Compound, Symmetry, Functional, Result
orthorhombic Y3Sc2Mg3, Immm, r²SCAN, net magnetic moment 0.30 μB per formula unit
orthorhombic InS, Immm, r²SCAN, total spin moment 0.00 μB/formula unit